Computed values

Sr₂Cu₂Cr₂TeS₅ [Pm] / SCAN+rVV10 (remark: another spin order may be lower) / magnetic moment per formula unit 6.0 μB